DFT results

Task: estimate the r²SCAN shifted to the HSE06 gap result for Ti2Ga2O7 [No. 14].
Answer: refractive index n (λ → ∞) 1.94, ε∞ 3.75, index of refraction at 589 nm 1.98, long-wavelength Δn 0.096, Δn at 589 nm 0.106 and Abbe value 33